First-principles data

At the r²SCAN+U+rVV10 shifted to the HSE06 gap level, TlPbMnCl6 [P1] shows a calculated absorption onset relative to the band gap of 0.04 eV, a direct absorption edge (α = 10 μm⁻¹) of 3.05 eV, an α at 589 nm (direct transitions only) of 3.1 per μm and a η_max of an ideal 0.5 μm thick solar cell (direct transitions only) of 26.6 %.

At the GGA-PBEsol level, Nb2IrPt5 [I4/mmm] shows a minimum optical phonon frequency ω_min at the Γ point (imaginary modes negative) of 69.98 cm⁻¹.

According to r²SCAN with HSE06 band edges, N on O's site in Ca11Al14O32 [C2] (site 4c at 0.15 0.55 0.44) has a (0/1+) level relative to the valence band maximum of 0.76 eV, a (0/1+) level's depth below the conduction band minimum of 4.13 eV, a (1-/0) level relative to the valence band maximum of 2.46 eV and a (1-/0) level's depth below the conduction band minimum of 2.44 eV.

At the r²SCAN level, a (0001) slab of MoN2 [P63/mmc] (top layer N, then Mo) shows a calculated surface electronic gap of 0.00 eV.